Computed values

We ran r²SCAN on tetragonal SnZn₄Ca₂Ge₃ [#115] and found that its Ge 4s PDOS per atom integrated over occupied states is 1.7, its germanium 4s band centre (filled states only, Fermi level at zero) is -8.95 eV, its Ge 4p PDOS per atom integrated over occupied states is 4.0 and its germanium 4p band centre (filled states only, Fermi level at zero) is -3.23 eV.
We ran r²SCAN on Rh5Ir4Pt [P4/mmm] and found that its Rh 4d PDOS per atom integrated over occupied states is 8.1, its rhodium 4d band centre (filled states only, Fermi level at zero) is -3.32 eV, its Ir 5d PDOS per atom integrated over occupied states is 7.8, its iridium 5d band centre (filled states only, Fermi level at zero) is -3.77 eV, its Pt 5d PDOS per atom integrated over occupied states is 8.8 and its platinum 5d band centre (filled states only, Fermi level at zero) is -3.72 eV.
When hexagonal TlNiF3 [P63/mmc] is calculated with r²SCAN+U, the F 2p PDOS per atom integrated over occupied states is 5.7 and the F 2p-band center vs. VBM (occupied states) is -3.16 eV.
We ran r²SCAN on tetragonal Ti₂Sc₂Ge₂C [#139] and found that its Ge 4p PDOS per atom integrated over occupied states is 3.4, its germanium 4p band centre (filled states only, Fermi level at zero) is -2.69 eV, its C 2p PDOS per atom integrated over occupied states is 3.4 and its carbon 2p band centre (filled states only, Fermi level at zero) is -3.77 eV.
When Mg3CuAg2In3 [P-62m] is calculated with r²SCAN, the In 5p PDOS per atom integrated over occupied states is 2.9 and the indium 5p band centre (filled states only, Fermi level at zero) is -3.12 eV.
When tetragonal AuNi₃Sr₂Sb₄ [#115] is calculated with r²SCAN, the Sb 5p PDOS per atom integrated over occupied states is 3.9 and the antimony 5p band centre (filled states only, Fermi level at zero) is -3.46 eV.
We ran r²SCAN+U on monoclinic Mo₂CuCaBa₂F₁₄ [#15] and found that its F 2p PDOS per atom integrated over occupied states is 5.7 and its F 2p-band center vs. VBM (occupied states) is -4.32 eV.
When monoclinic C₄H₆Cl₄N₂Zr [#14] is calculated with r²SCAN+rVV10, the H 1s PDOS per atom integrated over occupied states is 0.6, the H 1s-band center vs. VBM (occupied states) is -4.45 eV, the Cl 3p PDOS per atom integrated over occupied states is 5.4 and the Cl 3p-band center vs. VBM (occupied states) is -1.02 eV.
We ran r²SCAN on Ba3Sr4O7 [Immm] and found that its Ba 5p PDOS per atom integrated over occupied states is 5.9, its Ba 5p-band center vs. VBM (occupied states) is -10.71 eV, its O 2p PDOS per atom integrated over occupied states is 5.4 and its O 2p-band center vs. VBM (occupied states) is -1.07 eV.
When triclinic C₂₈H₃₆N₂O₄S₂ [#2] is calculated with r²SCAN+rVV10, the N 2p PDOS per atom integrated over occupied states is 3.4, the N 2p-band center vs. VBM (occupied states) is -5.73 eV, the S 3p PDOS per atom integrated over occupied states is 3.7 and the S 3p-band center vs. VBM (occupied states) is -3.56 eV.
We ran r²SCAN+rVV10 on tetragonal Pb₂FrCl₅ [#140] and found that its Pb 6s PDOS per atom integrated over occupied states is 2.0, its Pb 6s-band center vs. VBM (occupied states) is -5.71 eV, its Pb 6p PDOS per atom integrated over occupied states is 1.3, its Cl 3p PDOS per atom integrated over occupied states is 5.5 and its Cl 3p-band center vs. VBM (occupied states) is -1.40 eV.
We ran r²SCAN on LaAuSi3 [P2/m] and found that its Si 3p PDOS per atom integrated over occupied states is 2.8 and its silicon 3p band centre (filled states only, Fermi level at zero) is -3.76 eV.
We ran r²SCAN+rVV10 on C7H4O3S [P21/c] and found that its S 3p PDOS per atom integrated over occupied states is 3.8 and its S 3p-band center vs. VBM (occupied states) is -4.04 eV.
We ran r²SCAN on rhombohedral Ti₂ZnMgO₆ [#146] and found that its Zn 3d PDOS per atom integrated over occupied states is 9.9, its Zn 3d-band center vs. VBM (occupied states) is -4.08 eV, its Ti 3d PDOS per atom integrated over occupied states is 2.0, its Ti 3d-band center vs. VBM (occupied states) is -2.88 eV, its O 2p PDOS per atom integrated over occupied states is 5.1 and its O 2p-band center vs. VBM (occupied states) is -2.19 eV.
When TiMn2Co5 [I4/mmm] is calculated with r²SCAN, the Ti 3d PDOS per atom integrated over occupied states is 3.0, the titanium 3d band centre (filled states only, Fermi level at zero) is -2.78 eV, the Mn 3d PDOS per atom integrated over occupied states is 5.7, the manganese 3d band centre (filled states only, Fermi level at zero) is -2.39 eV, the Co 3d PDOS per atom integrated over occupied states is 7.8 and the cobalt 3d band centre (filled states only, Fermi level at zero) is -2.68 eV.
We ran r²SCAN+rVV10 on Rb2Pd2NpTe4 [C2/m] and found that its Rb 4p PDOS per atom integrated over occupied states is 6.0, its rubidium 4p band centre (filled states only, Fermi level at zero) is -11.65 eV, its Pd 4d PDOS per atom integrated over occupied states is 9.3, its palladium 4d band centre (filled states only, Fermi level at zero) is -2.60 eV, its Np 6d PDOS per atom integrated over occupied states is 2.4 and its Np 5f PDOS per atom integrated over occupied states is 4.1.